Simulation summary

crystal	space group	expt.	theory	calculated band gap [eV]
tetragonal Mo₅Ge₃	I4/mcm	band gap 0 eV (metallic, no gap)	HSEsol	0.00
tetragonal ordered NbMn₂Ge₀.₅Si₀.₅	P4/mmm	-	DFT (LDA)	0.00